Simulation summary

We ran HSE06+D3(BJ) on SnPtS2TeSe [C2/m] (+1.2% uniaxial strain along [010]) and found that its calculated lowest direct bandgap is 1.135 eV.
When LuSbO4 [Cmmm] is calculated with PBEsol, the calculated lowest direct bandgap is 1.262 eV.
When GaAlN2 (gallium aluminum nitride) [P4/nmm] (at 10 GPa) is calculated with SCAN0, the calculated lowest direct bandgap is 5.115 eV.
In experiments on unstrained ZnSiP2 (I-42d), the smallest direct gap is 3.03 eV (80 K, thermoreflection). When chalcopyrite ZnSiP2 [I-42d] (+1.6% biaxial strain in the (001) plane) is calculated with TASK, the calculated lowest direct bandgap is 1.857 eV.